DFT results

Q: What does DFT-r2SCAN give for CuAu-ordered CuInTe$_{2}$ (P-4m2, no. 115)?
A: The lowest optical phonon at the zone centre (negative if imaginary) is 46.90 cm⁻¹, the mean linear thermal expansion coefficient at 300 K is 9.261 10⁻⁶/K, the mean Grüneisen parameter at 300 K is 1.036, the heat capacity at constant pressure at 300 K is 97.68 J/(mol K) and the entropy at 298.15 K is 173.48 J/(mol K).
In the lab, CuInTe2 (I-42d) shows a linear thermal expansion coefficient of 7.1 10⁻⁶/K and a standard entropy of 180.8 J/(mol K) (298 K, integrated from measured Cp, low-temperature calorimetry).

Task: estimate the r2SCAN+rVV10 result for glassy Nb$_{2}$O$_{5}$-SiO$_{2}$ (molar ratio 40.8:59.2) (remark: a learned potential made the glass; the cells have voids).
Answer: vibrational entropy at 300 K 2.12 k_B per atom and zero-point energy 84.6 meV/atom

Task: estimate the r2SCAN+rVV10 result for La$_{6}$SbTe$_{5}$ (C2/m, no. 12).
Answer: energy above hull 0.0 meV/atom, cohesive energy 5.20 eV/atom, states at Fermi level 0.61 per eV per atom, unenhanced Sommerfeld coefficient 17.2 mJ/(mol K²), density 6.50 g/cm³ and formation energy with spin-orbit coupling -1.803 eV/atom

Task: estimate the r2SCAN, harmonic, at constant volume result for LaYPd$_{4}$ (Cmcm, no. 63).
Answer: harmonic heat capacity at 298 K by r2SCAN 145.2 J/(mol K)

Q: What does DFT-r2SCAN give for ScPd$_{4}$Sn (C2/m, no. 12)?
A: The energy above hull is 57 meV/atom, the cohesive energy is 4.65 eV/atom, the states at Fermi level is 0.44 per eV per atom, the unenhanced Sommerfeld coefficient is 6.24 mJ/(mol K²), the density is 9.89 g/cm³ and the formation energy with spin-orbit coupling is -0.696 eV/atom.

Task: estimate the DFT-r2SCAN result for ReOs7 (P-6m2).
Answer: mean linear thermal expansion coefficient at 300 K 4.779 10⁻⁶/K, mean Grüneisen parameter at 300 K 2.195, heat capacity at constant pressure at 300 K 193.84 J/(mol K) and entropy at 298.15 K 257.76 J/(mol K)

Task: estimate the r2SCAN+U result for KAmW4O12 (P4/mmm).
Answer: energy above hull 60 meV/atom, states at Fermi level 0.18 per eV per atom, unenhanced Sommerfeld coefficient 7.7 mJ/(mol K²), density 8.60 g/cm³ and states at Fermi level with spin-orbit coupling 0.34 per eV per atom

Q: What does DFT-r2SCAN give for Au$_{2}$Sb$_{3}$ (R-3m, no. 166)?
A: The energy above hull is 41 meV/atom, the cohesive energy is 2.91 eV/atom, the states at Fermi level is 0.47 per eV per atom, the unenhanced Sommerfeld coefficient is 5.55 mJ/(mol K²), the density is 10.44 g/cm³ and the formation energy with spin-orbit coupling is -0.020 eV/atom.

Q: What does r2SCAN+rVV10 give for HfZr$_{2}$Bi$_{3}$ (Cmcm, no. 63)?
A: The energy above hull is 0.0 meV/atom, the cohesive energy is 4.83 eV/atom, the states at Fermi level is 0.54 per eV per atom, the unenhanced Sommerfeld coefficient is 7.56 mJ/(mol K²), the density is 11.04 g/cm³ and the formation energy with spin-orbit coupling is -0.419 eV/atom.

Task: estimate the r2SCAN+rVV10 result for AgS$_{4}$ (C2/m, no. 12).
Answer: energy above hull 110 meV/atom, cohesive energy 3.04 eV/atom, states at Fermi level 0.19 per eV per atom, unenhanced Sommerfeld coefficient 2.20 mJ/(mol K²) and density 3.33 g/cm³

Task: estimate the DFT-r2SCAN result for CaPtPb (Pnma).
Answer: energy above hull 0.0 meV/atom, cohesive energy 4.33 eV/atom, states at Fermi level 0.48 per eV per atom, unenhanced Sommerfeld coefficient 3.42 mJ/(mol K²), density 10.38 g/cm³ and formation energy with spin-orbit coupling -0.772 eV/atom

Task: estimate the DFT-r2SCAN result for CsHg(SO$_{4}$)$_{2}$ (P-3, no. 147).
Answer: energy above hull 77 meV/atom, cohesive energy 3.80 eV/atom, states at Fermi level 0.41 per eV per atom, unenhanced Sommerfeld coefficient 11.6 mJ/(mol K²), density 4.39 g/cm³ and formation energy with spin-orbit coupling -1.318 eV/atom

Task: estimate the PBEsol+DMFT result for Ru12Al2Ge (I4/m).
Answer: electronic heat capacity coefficient γ 57.64 mJ/(mol K²)

Q: What does PBEsol+DMFT give for Ti$_{2}$C (P-3m1, no. 164)?
A: The electronic heat capacity coefficient γ is 4.845 mJ/(mol K²).

Q: What does r2SCAN+rVV10 give for glassy H$_{0.4}$N$_{0.3}$B$_{0.2}$Si$_{0.1}$ (ρ = 1.727 g/cm³) (remark: a learned potential made the glass)?
A: The vibrational entropy at 300 K is 1.013 k_B per atom and the zero-point energy is 187 meV/atom.

Task: estimate the PBEsol+DMFT result for Nb$_{6}$CN$_{5}$ (P-31m, no. 162).
Answer: electronic heat capacity coefficient γ 9.49 mJ/(mol K²)

Q: What does r2SCAN+rVV10 give for AgPtSe$_{4}$ (Imma, no. 74)?
A: The energy above hull is 109 meV/atom, the cohesive energy is 3.51 eV/atom, the states at Fermi level is 0.32 per eV per atom, the unenhanced Sommerfeld coefficient is 4.56 mJ/(mol K²), the density is 7.15 g/cm³ and the formation energy with spin-orbit coupling is -0.153 eV/atom.

Task: estimate the DFT-r2SCAN result for Sr$_{3}$CuZn$_{2}$ (Pnma, no. 62).
Answer: energy above hull 20 meV/atom, cohesive energy 2.18 eV/atom, states at Fermi level 0.57 per eV per atom, unenhanced Sommerfeld coefficient 8.10 mJ/(mol K²) and density 4.10 g/cm³

Task: estimate the r2SCAN+rVV10 result for Ca6YTe8 (Fm-3m).
Answer: energy above hull 65 meV/atom, cohesive energy 4.27 eV/atom, states at Fermi level 0.40 per eV per atom, unenhanced Sommerfeld coefficient 14.1 mJ/(mol K²), density 4.47 g/cm³ and formation energy with spin-orbit coupling -1.759 eV/atom

Task: estimate the DFT-r2SCAN result for NbGe (Cmcm, no. 63).
Answer: energy above hull 74 meV/atom, cohesive energy 5.54 eV/atom, states at Fermi level 0.41 per eV per atom, unenhanced Sommerfeld coefficient 1.92 mJ/(mol K²) and density 7.94 g/cm³

Task: estimate the r2SCAN+rVV10 result for Sr$_{6}$Se$_{5}$S (C2/m, no. 12).
Answer: vibrational entropy (50 K) 55 J/(mol K), vibrational entropy (100 K) 178 J/(mol K), vibrational entropy (200 K) 355 J/(mol K), vibrational entropy (298 K) 468 J/(mol K), vibrational entropy (600 K) 674 J/(mol K) and vibrational entropy (1000 K) 826 J/(mol K)

Task: estimate the DFT-r2SCAN result for ScCoNiIn (F-43m).
Answer: energy above hull 23 meV/atom, cohesive energy 4.32 eV/atom, states at Fermi level 0.36 per eV per atom, unenhanced Sommerfeld coefficient 3.44 mJ/(mol K²) and density 7.55 g/cm³

Q: What does DFT-r2SCAN give for Zr$_{2}$Mo$_{3}$Si$_{4}$ (P2$_{1}$/c, no. 14)?
A: The energy above hull is 9 meV/atom, the cohesive energy is 5.94 eV/atom, the states at Fermi level is 0.60 per eV per atom, the unenhanced Sommerfeld coefficient is 12.78 mJ/(mol K²) and the density is 6.88 g/cm³.

Q: What does DFT-r2SCAN give for YPt$_{2}$In (P6$_{3}$/mmc, no. 194)?
A: The vibrational entropy (50 K) is 26.4 J/(mol K), the vibrational entropy (100 K) is 71.2 J/(mol K), the vibrational entropy (200 K) is 132.4 J/(mol K), the vibrational entropy (298 K) is 170.4 J/(mol K), the vibrational entropy (600 K) is 239.2 J/(mol K) and the vibrational entropy (1000 K) is 290.0 J/(mol K).